{"formula": "Sc2Ni2Cu", "sg": "Immm, #71", "xc": "r2SCAN", "twice the first moment of the Eliashberg function α²F(ω) [meV²]": 124.4, "logarithmic moment ω_log of the Eliashberg spectral function at the r2SCAN level, after any spin-orbit correction [meV]": 17.0}